formula	space group	system	theory	remark	result
TaNb5Ru6	No. 71	-	r2SCAN	-	ΔE_f -0.34 eV atom⁻¹
Cs2Ce2CrSe6	No. 12	-	r2SCAN+rVV10	-	DOS at E_F 0.96 per eV per atom
NaSrIrH6	No. 216	-	HSE06	-	theoretical min. direct gap 4.75 eV; theoretical E_gap with SO coupling 4.39 eV; theoretical direct gap E_g,dir with spin-orbit coupling included 4.44 eV
V2Pt	No. 69	on the lattice of V2Ni	PBEsol	without LO-TO splitting	ω_max(Γ) 376 cm⁻¹
Ba3SrSb3	No. 198	-	r2SCAN+rVV10	-	⟨q_Bader⟩(Ba) 1.25 e; ⟨q_Bader⟩(Sr) 1.40 e; ⟨q_Bader⟩(Sb) -1.72 e
Sc2Si2Se7	No. 12	-	AM05	-	theoretical lowest direct band-gap energy E_dir 0.948 eV
NaCd12In	No. 226	-	PBEsol	-	ρ 7.60 g cm⁻³; D(E_F) 0.31 per eV per atom
ScPtAlSi	No. 36	-	r2SCAN	-	ρλ along the worst axis 26.9 ×10⁻¹⁶ Ω m²
Li3AlN2	No. 206	free holes	r2SCAN+SOC	-	Seebeck coefficient at room temperature and a carrier concentration of 1e+18 cm⁻³ 750 uV/K; Seebeck coefficient at room temperature and a carrier concentration of 1e+19 cm⁻³ 552 uV/K; Seebeck coefficient at room temperature and a carrier concentration of 1e+20 cm⁻³ 354 uV/K; Seebeck coefficient at room temperature and a carrier concentration of 1e+21 cm⁻³ 158 uV/K
FrRuCl6	R-3m	-	r2SCAN+rVV10	-	EFG V_zz (Cl) 18.7 ×10²¹ V/m²; η of the EFG at Cl 0.02; abs(C_Q) for Cl 36.9 MHz; highest NQR transition frequency for Cl 18.5 MHz
Ce3AlC	Pm-3m	-	r2SCAN	-	incompressibility 59 GPa
CaNi	R-3m	-	r2SCAN+rVV10	-	average volume per atom 24.3 Å³/atom
Ag2Pd3O8	No. 12	-	r2SCAN	-	average volume per atom 12.4 Å³/atom
BaPtAs2	No. 63	-	r2SCAN+rVV10	-	incompressibility 83 GPa
Ca3Ag8	No. 12	-	r2SCAN	-	DOS at E_F 0.35 per eV per atom
VMnGa2	No. 216	-	HISS	doubtful: a missing or small moment may come from starting with too little spin, or none	wavenumber of the lowest-lying optical phonon at the Brillouin zone centre (negative if imaginary) -152.9 cm⁻¹
AlNbO4	No. 216	-	PBEsol	-	wavenumber of the lowest-lying optical phonon at the Brillouin zone centre (negative if imaginary) 50.78 cm⁻¹; average electronic part of the relative permittivity 2.318; directionally averaged long-wavelength refractive index 1.523; refractive index difference n_e − n_o 0.000
CsAgPo	No. 129	+1% biaxial strain in the (001) plane	LDA	without LO-TO splitting	ω_max(Γ) 98 cm⁻¹
ordered CuGa0.5Al0.5O2	No. 164	-	r2SCAN	without LO-TO splitting	ω_max(Γ) 794 cm⁻¹
SrCaCuSe3	No. 63	-	r2SCAN+rVV10	-	DOS at E_F 0.66 per eV per atom
CrCu3As2	No. 115	-	MS-B86bl	-	ΔE_f -0.01 eV atom⁻¹
Y2AuSe	Cmcm	-	r2SCAN	-	imaginary part of the interband dielectric function at 3 eV 4.1; imaginary part of the interband dielectric function at 5 eV 6.8
Y2In5Sn	Pbam	-	r2SCAN	-	absorption cross section per particle volume (C_abs/V) for a small sphere immersed in water, 400 to 700 nm 13 μm²/μm³; absorption cross section per particle volume (C_abs/V) for a small sphere immersed in water, 700 to 1350 nm 3.6 μm²/μm³
Hg3Se2Br2	No. 12	-	r2SCAN+rVV10	-	C46 0.6 GPa